Computed values

CsCl-type MgAg by PBEsol -> average linear thermal expansion coefficient at 300 K 20.71 ×10⁻⁶ K⁻¹, Grüneisen γ(300 K) 2.020, molar heat capacity at constant pressure and 300 K 49.44 J/(mol K), absolute entropy at 298.15 K 74.82 J/(mol K); vs measured: linear thermal expansion coefficient 21 10⁻⁶/K (293 K), heat capacity 50.2 J/(mol K) (298 K)